Ga₃Ni₈Ti (Immm, No. 71)
functional: r2SCAN meta-GGA
total magnetic moment: 0.00 μB per formula unit

AuCo₄Ti (F4̄3m, No. 216)
functional: r2SCAN meta-GGA
total magnetic moment: 5.94 μB per formula unit